{"compound": "trigonal MgBr₂(0001)/antifluorite Na₂Te(111) interface", "method": "r²SCAN+rVV10", "work of separation per unit area [J m⁻²]": 0.159, "shortest distance across the interface [Å]": 3.15, "dipole potential step across the interface [eV]": -0.0961}
{"compound": "Ga₂ZnTe₃S", "space_group": "P1", "method": "r²SCAN and r²SCAN+rVV10", "remark": "signs depend on the cell's orientation", "electrooptic constant r12 [pm/V]": -0.52, "electrooptic constant r22 [pm/V]": 0.48, "electrooptic constant r13 [pm/V]": -0.43, "electrooptic constant r62 [pm/V]": 0.22, "electrooptic constant r33 [pm/V]": 0.16, "electrooptic constant r21 [pm/V]": 0.14}
{"compound": "Be₃ZnO₄", "space_group": "I-42m", "method": "r²SCAN", "conduction-band effective mass [m₀]": 0.46}
{"compound": "SiC (silicon carbide)", "space_group": "C2/m", "method": "PET-OMat-S (machine-learned potential)", "lowest Γ-point phonon frequency excluding acoustic modes (imaginary reported as negative) [cm-1]": 221.2}
{"compound": "Ga₁₀NiNd₃", "space_group": "Pmmm", "method": "r²SCAN", "B0 [GPa]": 86}
{"compound": "C11H12N4", "space_group": "P-1", "method": "HSE06", "calculated minimum direct energy gap [eV]": 2.98, "calculated Eg^SOC [eV]": 2.97}
{"compound": "MnCuAgCl₆", "space_group": "C2/c", "method": "r²SCAN+U", "density of states at the Fermi level [per eV per atom]": 0.11}
{"compound": "V₂O₅ (vanadium pentoxide)", "space_group": "P1", "method": "HSE06", "calculated energy gap [eV]": 3.8, "measured": "V2O5 (Pmmn): band gap = 2.34 eV"}
{"compound": "PtSi/Si(100) Schottky contact, with interfacial Er", "method": "r²SCAN with HSE06 band edges", "remark": "this method failed its lab check; 4f levels left out", "ΦBn [eV]": 0.43, "ΦBp [eV]": 0.69}
{"compound": "Ti4Co3Ir", "space_group": "R-3m", "method": "r²SCAN", "μ_Ir [μB]": 0.16}
{"compound": "Zr₃SSe₃Te₂", "space_group": "P3m1", "system": "+2.4% isotropic strain within the (0001) plane", "method": "r²SCAN+D3(BJ)", "volume per atom [A^3/atom]": 28}
{"compound": "CrP₂ (chromium diphosphide)", "space_group": "C2/m", "system": "(100) slab, 3.5 Å thick film", "method": "r²SCAN+rVV10", "work function Φ [eV]": 4.8}
{"compound": "TaK₂FrTe₄", "space_group": "I-42m", "method": "r²SCAN+rVV10", "energy separation ΔE to the next valence band [eV]": 0.15}
{"compound": "Al₃InPAs₃", "space_group": "P3m1", "method": "ωB97X", "calculated lowest direct bandgap [eV]": 6.059}
{"compound": "SnPdBaSi₂", "space_group": "I4mm", "method": "r²SCAN", "worst-axis resistivity scaling figure of merit ρ0 × λ [×10⁻¹⁶ Ω m²]": 25.1}
{"compound": "OsNa₃Cl₈", "space_group": "C222", "method": "r²SCAN+rVV10", "NN Os–Cl separation [Å]": 2.31, "NN Na–Cl separation [Å]": 2.59}